DFT results

trigonal Cs3RbRu2O8 (P-3m1) was studied in r²SCAN, where its electron mass (in the ab plane) equals 14 m_e.